Calculations on Sr2DyMoO6 [P2_1/c] with r²SCAN+U yield a modulus of the molybdenum nuclear quadrupole coupling e²Qq/h of 5.11 MHz and a highest zero-field quadrupole resonance frequency of the Mo nuclei of 1.51 MHz.